DFT results

DFT-PBEsol gives La₂AuZnSi₂ (P6̄m2, hexagonal) a volume of the unit cell (6 atoms) of 134.2 Å³. MACE-MPA-0 (machine-learned potential) gives Heusler Ni2MnSn (Fm-3m) a cell volume V (16 atoms) of 223.3 Å³ and a volume per atom of 13.95 Å³. r2SCAN+D3 gives cubic Laves phase LuIr₂ a conventional cell volume of 410.9 Å³ and a number of formula units Z of 8. r2SCAN+D3(BJ) gives AgCdGaTe3 (Cm) a unit-cell volume (Z = 2) of 380.2 Å³. Stillinger-Weber (force field) gives CdHg4S5 (F222) a unit cell volume of 1003 Å³ and a number of formula units Z of 4. DFT-PBEsol gives LuCuBiI (P3m1, trigonal) a unit cell volume (4 atoms) of 116.6 Å³ and a volume per atom of 29.14 Å³. DFT-r2SCAN predicts that MgAlF5 (Immm) has a volume of the conventional unit cell of 158.2 Å³ and a number of atoms in the cell of 14. DFT-r2SCAN gives Mg₄ZnCdSe₆ (C2/m, monoclinic) a unit-cell volume of 496.0 Å³, a number of atoms in the cell of 24 and a volume per atom of 20.67 Å³. RPBE gives InAgO (F4̄3m, cubic) a unit cell volume (Z = 4) of 216.2 Å³. DFT-HSE06 gives ZnSnGeAsP (P1, triclinic) a cell volume (Z = 1) of 110.0 Å³. r2SCAN+U gives LiFeMoO₄Cl (P2₁/m, monoclinic) a unit-cell volume (Z = 2) of 246.9 Å³. DFT-r2SCAN gives CaMg5P4 (P-3m1) a volume of the conventional unit cell (Z = 1) of 204.9 Å³ and a volume per atom of 20.49 Å³. PET-OMat-S (machine-learned potential) gives TiWO₅ (Pm, monoclinic) a volume of the conventional unit cell of 94.11 Å³, a number of atoms in the cell of 7 and a volume per atom of 13.44 Å³. r2SCAN+rVV10 predicts that Zn₃TeSe₂O₄ (P1, triclinic) has a unit-cell volume (Z = 7) of 1230 Å³. DFT-PBEsol predicts that Hf4MnFe3 (P4/mmm) has a cell volume of 118.8 Å³ and a number of formula units Z of 1. PET-OMAD-S (machine-learned potential) gives MgHg₄S₅ (P3m1, trigonal) a unit cell volume of 495.0 Å³, a number of formula units Z of 2 and a volume per atom of 24.75 Å³. LDA+U predicts that Pb2ZrTiO6 (P4mm) has a volume of the unit cell (10 atoms) of 131.1 Å³ and a volume per atom of 13.11 Å³. SevenNet-l3i5 (machine-learned potential) gives Cu₂HgSiSeS₂Te (Cm, monoclinic) a unit cell volume (16 atoms) of 365.5 Å³. DFT-HSE06 predicts that K₂HgCl₄ (C2/m, monoclinic) has a unit cell volume (14 atoms) of 423.1 Å³. r2SCAN+SOC gives WAl4 (I4/m) a unit cell volume (Z = 2) of 151.0 Å³. PET-MAD-S 1.6 (machine-learned potential) gives Ag₂Au₂Sn (P3m1, trigonal) a unit cell volume (Z = 1) of 105.0 Å³. r2SCAN+rVV10 gives Ba₂AcAg₅Se₆ (C2/m, monoclinic) a unit-cell volume (Z = 2) of 740.9 Å³ and a volume per atom of 26.46 Å³. PET-OMat-S (machine-learned potential) predicts that FeMn₃ (Pmmm, orthorhombic) has a volume of the conventional unit cell (Z = 1) of 44.90 Å³. r2SCAN+rVV10 gives CaThBr₆ (Pmma, orthorhombic) a cell volume of 463.8 Å³ and a number of formula units Z of 2.